DFT results

According to DFT-r2SCAN, Cu$_3$SiO$_3$ (P1, #1) has a cell volume V (Z = 11) of 984.8 Å³ and a volume per atom of 12.79 Å³.
At the DFT-r2SCAN level, SrGaS$_3$ (P$\bar{1}$, #2) shows a unit cell volume (Z = 2) of 240.1 Å³.
According to PET-OMAD-S (machine-learned potential), cubic GeTe has a volume of the conventional unit cell (Z = 4) of 205.2 Å³ and a volume per atom of 25.65 Å³.
According to rev-vdW-DF2, spinel ZnCr$_2$S$_4$ has a unit cell volume (Z = 8) of 985.6 Å³.
According to DFT-PBE, Pt2GeSi (P21/m) has a unit cell volume of 129.4 Å³ and a number of formula units Z of 2.
According to DFT-r2SCAN, MgZr$_2$O$_5$ (C2/c, #15) has a unit-cell volume of 382.1 Å³ and a number of atoms in the cell of 32.
At the vdW-DF2 level, Ru$_2$B$_3$ (P6$_3$/mmc, #194) shows a volume of the conventional unit cell of 101.2 Å³, a number of formula units Z of 2 and a volume per atom of 10.12 Å³.
According to rev-vdW-DF2, GeSc4Te7 (P-3m1) has a unit cell volume (12 atoms) of 350.5 Å³ and a volume per atom of 29.20 Å³.
According to DFT-PBEsol, Cd6S2Se3Te (P31m) has a unit cell volume (12 atoms) of 335.0 Å³ and a volume per atom of 27.92 Å³.
At the DFT-r2SCAN level, Tl$_2$SrTa$_2$O$_7$ (I4/mmm, #139) shows a unit-cell volume of 364.3 Å³ and a number of atoms in the cell of 24.
At the r2SCAN+U level, CeAmCl$_6$ (P$\bar{6}$, #174) shows a volume of the unit cell of 207.0 Å³ and a number of atoms in the cell of 8.
According to MACE-MPA-0 (machine-learned potential), Y2PtAl3 (R-3m) has a conventional cell volume (hexagonal axes, 18 atoms) of 351.0 Å³ and a volume per atom of 19.50 Å³.
At the PET-OMAD-S (machine-learned potential) level, CN (F$\bar{4}$3m, #216) shows a unit cell volume (Z = 4) of 43.58 Å³.
At the DFT-r2SCAN level, TiMnO4 (P2/c) (remark: not the ground state) shows a volume of the conventional unit cell of 115.8 Å³ and a number of formula units Z of 2.
According to DFT-r2SCAN, CrAlSi (P4/nmm) has a unit-cell volume (Z = 2) of 76.50 Å³.
According to r2SCAN+U, AlVBO$_5$ (Pnnm, #58) has a unit-cell volume (32 atoms) of 317.8 Å³ and a volume per atom of 9.930 Å³.